Simulation summary

optB88-vdW gives PbZrS3 (space group R3m) a volume of the unit cell (hexagonal axes) of 382.3 Å³, a number of formula units Z of 3 and a volume per atom of 25.49 Å³.

r2SCAN gives AgMnTe2 (space group R-3m) a unit cell volume (hexagonal axes) of 295.2 Å³ and a number of formula units Z of 3.

r2SCAN predicts that Sc6Fe2Pb (space group Immm) has a volume of the conventional unit cell (Z = 4) of 765.4 Å³.

PET-OMAD-S (machine-learned potential) predicts that V3Ru (space group Immm) has a unit cell volume (8 atoms) of 103.4 Å³ and a volume per atom of 12.92 Å³.